{"formula": "MgZnO₂", "sg": "C2/c", "xc": "GGA-PBEsol", "unit cell volume [Å³]": 169.7, "number of formula units Z": 4}
{"formula": "GaAl₃AsP₃", "sg": "P3m1", "xc": "r²SCAN", "unit cell volume [Å³]": 168.6, "number of formula units Z": 1}